First-principles data

[r2SCAN meta-GGA] Sr₃CaMg₈ (No. 160): maximum ρλ over the transport axes = 16.1 ×10⁻¹⁶ Ω m²
[r2SCAN meta-GGA] Hf₃AlC₂ (No. 166): B_0 = 165 GPa
[r2SCAN+rVV10] FrBiO₂ (No. 15): mean atomic volume = 24.8 Å^3/atom
[r2SCAN meta-GGA] barium aluminum tantalate (Ba₂AlTaO₆) (No. 166): mean onsite force constant of the barium atoms = 112 N/m, mean onsite force constant of the aluminum atoms = 273 N/m, mean onsite force constant of the tantalum atoms = 547 N/m, mean onsite force constant of the oxygen atoms = 199 N/m
[LDA+SOC] AuIn₂AsTe₂ (No. 119): second-order elastic constant C44 = 25.36 GPa, Poisson's ratio (Voigt–Reuss–Hill average) = 0.355, polycrystalline longitudinal elastic wave velocity v_l = 3.397 km/s, aggregate shear-wave velocity V_S = 1.609 km/s, θ_D^el = 173.2 K
[r2SCAN meta-GGA] La₂AuSi₂ (No. 12): net spin moment = 0.00 Bohr magnetons per atom
[DFT (PBEsol)] Mg₅Pt₆Ni (No. 71), neutral nickel-on-magnesium antisite defect (NiMg) (site 1 of 3), 36 atoms per supercell, pure elements as reference: formation energy E_f = 1.56 eV
[r2SCAN meta-GGA] Ni3Si (P63/mmc): optical reflectivity R at 450 nm = 57 %, optical reflectivity R at 550 nm = 57 %, optical reflectivity R at 633 nm = 65 %, optical reflectivity R at 650 nm = 66 %
[DFT (PBEsol)] SnSeTe (No. 5): mean atomic volume = 30.7 Å^3/atom
[optPBE-vdW] NaCl-type gallium monotelluride, (001) in-plane biaxial strain of +2.25%, no out-of-plane cell relaxation: lowest zone-center optical phonon frequency (negative if imaginary) = 23.92 cm-1
[r2SCAN meta-GGA] Ag3ZnGa6 (P-3m1): mean Bader charge on silver atoms = -0.16 e, mean Bader charge on zinc atoms = 0.10 e, mean Bader charge on gallium atoms = 0.06 e
[r2SCAN+U shifted to the HSE06 gap] FeVO4 (Imma): photon energy hν at the 1 per micron onset of direct absorption = 3.20 eV, calculated absorption edge offset above E_g = 0.49 eV, photon energy hν at the 10 per micron onset of direct absorption = 3.33 eV, direct contribution to the absorption coefficient at 589 nm = 0.00 per μm, limiting efficiency of a 0.5-micrometre-thick solar cell based on the direct absorption spectrum = 2.5 %
[r2SCAN meta-GGA] Ac₂AuP₂O (No. 12): formation energy per atom = -1.93 eV/atom
[DFT (PBEsol)] Nb₂WMo (No. 123): lowest zone-center optical phonon frequency (negative if imaginary) = 129.7 cm-1, phonon-limited basal-plane resistivity at 300 K = 4.351 μΩ-cm, phonon-induced electrical resistivity in the c direction at 300 K = 4.522 μΩ-cm, electron-phonon coupling constant λ = 0.283, electron mean free path at 300 K = 16.18 nm
[r2SCAN meta-GGA] Hf₃TiS₄Se₄, isolated sheet: EA = 5.42 eV
[r2SCAN meta-GGA] LaPt2Al4Si (P4/nmm): lightness in the CIE L*a*b* color space = 73, colour parameter a* = -2, b* = 1, chroma C* = 2